First-principles data

[ωB97X] γ-Mg2GeO4: calculated minimum vertical band gap = 10.43 eV; vs expt.: Mg2GeO4 (spinel, Fd-3m): optical gap 5.1 eV (film, spectroscopic ellipsometry)
[HSE06@PBE] BaPbSn2O6 (Pmm2), -4.5% biaxial strain in the (010) plane, other dimensions held: calculated minimum vertical band gap = 4.708 eV
[ωB97X] 4H-SiC (P63mc), +1.6% uniaxial strain along [11-20]: calculated minimum vertical band gap = 9.540 eV; vs expt.: unstrained SiC (3C, F-43m): smallest direct gap 5.8 eV (X5v-X1c critical point transition, assigned with band calculation, reflectivity)
[DFT (r2SCAN)] LiZrRhSn (F-43m), -2.25% biaxial strain in the (001) plane, other dimensions held: calculated minimum vertical band gap = 2.005 eV
[r²SCAN0] InAlAsSb (Pmm2): calculated minimum vertical band gap = 1.651 eV
[DD-r²SCANH] ZrGeO4 (Cmmm), -0.8% biaxial strain in the (010) plane: calculated minimum vertical band gap = 3.966 eV
[SCAN0] K2CdSnS4 (I-42m), +1% biaxial strain in the (110) plane: calculated minimum vertical band gap = 4.155 eV
[hybrid DFT (HSE06)] K3In2Br5 (I4/mmm), +3.38% shear strain between [110] and [001]: calculated minimum vertical band gap = 2.518 eV, total energy per atom referenced to zero strain = 0.563 meV per atom, shear stress τ = 0.143 GPa
[GW (G0W0 from PBEsol)] tetragonal perovskite PbTiO3, +2% uniaxial strain along [100]: calculated minimum vertical band gap = 3.780 eV
[r²SCAN+D3(BJ)] Hf2Ti2SnS10 (C2/m), 2D sheet, 2 layers: calculated minimum vertical band gap = 1.060 eV
[hybrid DFT (HSE06)] BaCaBeSb2 (Cmc21), +0.8% biaxial strain in the (100) plane: calculated minimum vertical band gap = 0.927 eV
[r²SCAN+D3(BJ)] HfZrSeO5 (Pm), -0.5% uniaxial strain along [010]: calculated minimum vertical band gap = 1.300 eV